DFT results

Bi₃Ga₂AlCs₃H₃ (space group R3)
functional: HSE06
unit-cell volume (hexagonal axes, Z = 3): 1091 Å³

Zn₃MgGeO₆ (space group R3m)
functional: rigid-ion Morse (force field)
cell volume V (hexagonal axes): 365.4 Å³
number of atoms in the cell: 33